Simulation summary

* AlPtTiLi (space group F4̄3m), (110) surface plane: r²SCAN+rVV10 surface energy 2.26 J/m²
* ordered PdGe₀.₅Si₀.₅ (space group P4/mmm), (110) surface plane, 8.6 Å thick: PBEsol (remark: doubtful: it includes the strain energy of another functional's geometry) surface energy 0.78 J/m²